Calculated properties

With r2SCAN meta-GGA, we obtain for Y2ScMg (Imm2) an unscreened plasma energy of the conduction electrons of 2.45 eV, a lowest bare plasma energy over all polarisations of 2.28 eV, a lowest bulk plasmon energy of 11.94 eV, a quasi-static Q_LSPR (−ε1/ε2) at 633 nm of 0.23, a solar-weighted absorptance of an optically thick sample of 43 % and a visible transmittance T_vis at a film thickness of 10 nm of 27 %.